DFT results

formula, space group, functional, electron effective mass m* [m_0]
In2Al2SbAs3, Cm, r2SCAN+D3(BJ)+SOC, 0.08